| compound | space group | method | p-type Seebeck coefficient magnitude predicted by that model for 10¹⁸ carriers/cm³ [uV/K] | hole density-of-states effective mass (HSE06 bands) [m0] |
|---|---|---|---|---|
| ScSbTe3 | Pnma | PBEsol, with HSE06's band energies | 430 | 0.98 |